Computed values

When the thallium iron sulfide Tl2Fe3S4 [Ibam] is calculated with r2SCAN meta-GGA, the n-type DOS effective mass is 3.8 m₀, the 300 K effective density of conduction-band states N_C is 1.9e+20 cm^-3, the spacing of the two lowest conduction bands in the spin channel of the CBM is 0.07 eV, the hole effective mass is 5.9 m₀, the density-of-states mass m_d* for holes is 5.3 m₀ and the VB effective density of states at 300 K is 3e+20 cm^-3.

When the rubidium lithium rhodium bromide Rb2LiRhBr6 [P-3m1] is calculated with r2SCAN+rVV10, the n-type DOS effective mass is 3.3 m₀, the 300 K effective density of conduction-band states N_C is 1.5e+20 cm^-3, the energy difference between the first and second conduction bands is 0.42 eV, the hole effective mass is 3.5 m₀, the density-of-states mass m_d* for holes is 6.9 m₀ and the VB effective density of states at 300 K is 4.5e+20 cm^-3.

We ran r2SCAN+U on the manganese scandium protactinium oxide MnScPaO6 [P312] and found that its n-type DOS effective mass is 13 m₀, its 300 K effective density of conduction-band states N_C is 1.1e+21 cm^-3, its spacing of the two lowest conduction bands in the spin channel of the CBM is 0.03 eV, its hole effective mass is 2.3 m₀, its density-of-states mass m_d* for holes is 2.3 m₀ and its VB effective density of states at 300 K is 8.8e+19 cm^-3.

When Tm4O4(BO3)Cl [P21/c] is calculated with r2SCAN meta-GGA, the n-type DOS effective mass is 6.8 m₀, the 300 K effective density of conduction-band states N_C is 4.4e+20 cm^-3, the energy difference between the first and second conduction bands is 0.00 eV, the hole effective mass is 7.1 m₀, the density-of-states mass m_d* for holes is 5.8 m₀ and the VB effective density of states at 300 K is 3.5e+20 cm^-3.

We ran r2SCAN meta-GGA on the silver indium molybdenum oxide AgInMoO5 [C2/c] and found that its n-type DOS effective mass is 1.1 m₀, its 300 K effective density of conduction-band states N_C is 3.1e+19 cm^-3, its energy difference between the first and second conduction bands is 0.66 eV, its hole effective mass is 6.3 m₀, its density-of-states mass m_d* for holes is 9.3 m₀ and its VB effective density of states at 300 K is 7.1e+20 cm^-3.

When the lithium mercury antimonide Li4HgSb2 [R-3m] is calculated with r2SCAN+rVV10, the n-type DOS effective mass is 1.4 m₀, the 300 K effective density of conduction-band states N_C is 4.4e+19 cm^-3, the energy difference between the first and second conduction bands is 1.05 eV, the hole effective mass is 0.55 m₀, the density-of-states mass m_d* for holes is 1.1 m₀ and the VB effective density of states at 300 K is 3e+19 cm^-3.

When GaTlSiO4 [P63] is calculated with r2SCAN meta-GGA, the n-type DOS effective mass is 1.6 m₀, the 300 K effective density of conduction-band states N_C is 5.2e+19 cm^-3, the energy difference between the first and second conduction bands is 1.02 eV, the hole effective mass is 5.3 m₀, the density-of-states mass m_d* for holes is 15 m₀ and the VB effective density of states at 300 K is 1.5e+21 cm^-3.

When Gd2GaSbO7 [Imma] is calculated with r2SCAN meta-GGA, the n-type DOS effective mass is 0.38 m₀, the 300 K effective density of conduction-band states N_C is 5.9e+18 cm^-3, the spacing of the two lowest conduction bands in the spin channel of the CBM is 0.87 eV, the hole effective mass is 2.6 m₀, the density-of-states mass m_d* for holes is 5.6 m₀ and the VB effective density of states at 300 K is 3.3e+20 cm^-3.